Computed values

SrNd4Si3O13 (space group P63) | r²SCAN | bulk modulus B: 134 GPa
Mg₂Cu₂Ga₃ (space group C2/m) | r²SCAN | elastic stiffness constant C44: 56.1 GPa | elastic stiffness constant C55: 38.9 GPa | elastic stiffness constant C66: 23.5 GPa | elastic stiffness constant C15: 3.0 GPa | elastic stiffness constant C25: 2.0 GPa | elastic stiffness constant C35: 17.8 GPa
Pd21Sn2P6 (space group Fm-3m) | r²SCAN | number of 3p electrons per phosphorus atom in filled states: 3.5 | E_F-referenced center of mass of the occupied P 3p partial DOS: -5.62 eV
Ca₆CuAg₃ (space group P2₁/m) | r²SCAN | ⟨q_Bader⟩(Ca): 1.24 e | ⟨q_Bader⟩(Cu): -1.79 e | ⟨q_Bader⟩(Ag): -1.89 e
Rh₈Ge (space group I4/mmm), -1.5% biaxial strain in the (110) plane | HSE | electronic DOS in a window of about ±0.2 eV centered on the Fermi energy: 1.002 states/eV per atom
CuTa₄Te₄Se₄ (space group F-43m) | r²SCAN | CIELAB lightness L*: 59 | CIELAB a*: 8 | CIE b*: -5 | CIE 1976 a,b chroma: 9
CaZnGe2N4 (space group I-4) | r²SCAN | ⟨q_Bader⟩(Ca): 1.49 e | ⟨q_Bader⟩(Zn): 1.09 e | ⟨q_Bader⟩(Ge): 2.04 e | ⟨q_Bader⟩(N): -1.66 e
Y3MgC (space group Pm-3m) | r²SCAN | number of 4d electrons per yttrium atom in filled states: 2.1 | E_F-referenced center of mass of the occupied Y 4d partial DOS: -1.39 eV | number of 2p electrons per carbon atom in filled states: 3.4 | E_F-referenced center of mass of the occupied C 2p partial DOS: -1.91 eV